DFT results

According to HSE, NaInO2 (space group R-3m) has a calculated minimum vertical band gap of 3.659 eV. Experimentally, it has a band gap of 3.9 eV (powder).

According to HSEsol, MoPt (space group Pmma) (+3% biaxial strain in the (001) plane, other dimensions held) has a density of electronic states g(E) within roughly 0.2 eV on either side of the Fermi level of 0.512 states/eV per atom and a Fermi velocity averaged over the Fermi surface of 4.693 10⁵ m/s.